First-principles data

With r2SCAN+rVV10, we obtain for lead palladium oxide (Imma, No. 74) a unit cell volume (16 atoms) of 239.5 Å³.
Calculations on HfZr₂N₃ (P-3m1, No. 164) with r2SCAN+rVV10 yield a unit cell volume (Z = 1) of 70.98 Å³ and a volume per atom of 11.83 Å³.